Computed values

formula; space group; functional; result
Pt9Co2Mn; P4/mmm; DFT-r2SCAN; "conventional cell volume 175.8 Å³; number of atoms in the cell 12"
L12 yttrium trialuminide; Pm-3m; PET-OMat-S (machine-learned potential); "conventional cell volume 77.54 Å³; number of formula units Z 1"
BiInAg; Imm2; PET-OMat-S (machine-learned potential); "conventional cell volume (Z = 2) 154.0 Å³; volume per atom 25.66 Å³"
Os3As2; P-3m1; DFT-r2SCAN; "conventional cell volume 77.52 Å³; number of atoms in the cell 5"